We ran r2SCAN+rVV10 on C8H12Cl2O4 (P21/c) and found that its DOS effective mass md* of the conduction band is 14 m₀, its electron effective density of states (Nc) at 300 K is 1.2e+21 cm⁻³, its energy distance from the lowest conduction band to the next is 0.00 eV, its hole mass is 28 m₀, its effective hole mass for density of states calculations is 17 m₀ and its hole effective density of states (Nv) at 300 K is 1.7e+21 cm⁻³.

When Ni2HfSi (P6_3/mmc) is calculated with r2SCAN, the Fermi-level density of states is 0.66 per eV per atom.

We ran PBEsol on BaAgGaSn2 (I-4m2) and found that its lowest zone-center optical phonon frequency (negative if imaginary) is -41.40 1/cm.

We ran r2SCAN on BaSF (C2/m) and found that its energy above the convex hull is 0.0 meV/atom, its E_coh per atom is 4.90 eV atom⁻¹ and its D_calc is 4.57 g/cm3.

When CaAu2Bi2 (P2_1/m) is calculated with r2SCAN+rVV10, the main component Vzz of the EFG tensor at Ca is -1.04 ×10²¹ V/m², the asymmetry parameter η of the Ca EFG tensor is 0.76, the magnitude of the Ca quadrupole coupling constant is 1.02 MHz and the highest nuclear quadrupole resonance frequency of calcium is 0.206 MHz.

We ran phonons alone in r2SCAN, at 300 K on Sc3N2S (P-3m1) (spin-orbit: if heavy) and found that its electron-phonon resistivity ρe-ph at T = 300 K is 16.11 μΩ·cm and its electronic mean free path ℓ at T = 300 K from r²SCAN, with any spin–orbit coupling correction included is 13.3 nm.

We ran r2SCAN on LaScGa3 (Cmcm) and found that its volume-normalized absorption cross section of a small nanosphere in water (400–700 nm) is 15 μm²/μm³ and its volume-normalized absorption cross section of a small nanosphere in water (700–1350 nm) is 5.6 μm²/μm³.

We ran r2SCAN on Sc5ZrRh6 (Cmmm) and found that its shear modulus is 46.0 GPa, its Young's modulus is 126 GPa, its Poisson's ratio is 0.36, its D_calc is 7.69 g/cm3, its bulk modulus under hydrostatic loading is 153 GPa and its universal anisotropy factor AU is 0.34.

When ScZr2InC (P4/mmm) is calculated with r2SCAN, the L* value is 77, the CIELAB a* is 0.00, the CIELAB b* is -8 and the CIE 1976 a,b chroma is 8.

When Cs3Ag2UBr9 (P-3m1) is calculated with r2SCAN+U, the volume is 36.6 Å³ per atom.

When holes in CdCN3H6I3 (Cc) is calculated with HSE06 + SOC, the peak thermoelectric power factor per relaxation time at 300 K is 7.3 ×10¹⁰ W/(m K² s), the peak thermoelectric power factor per relaxation time at 600 K is 12 ×10¹⁰ W/(m K² s) and the peak thermoelectric power factor per relaxation time at 900 K is 13 ×10¹⁰ W/(m K² s).

When Mn2SnSe4 (Pnma) is calculated with r2SCAN+rVV10, the largest local spin moment inside an integration sphere is 4.37 μ_B, the mean spin splitting ⟨ΔEs⟩ of the filled bands (topmost 1 eV) is 0.028 eV, the splitting between spin-up and spin-down bands averaged over the bottom 1 eV of empty states is 0.023 eV and the E(best non-AM order) − E(best AM order) is 4.4 meV per magnetic atom.